With LAK, we obtain for CrFeF6 [R-3] (remark: not the ground state; doubtful: it includes the strain energy of another functional's geometry) a mixing enthalpy with respect to R3̄c CrF₃ and R3̄c FeF₃ of -6.371 meV per atom.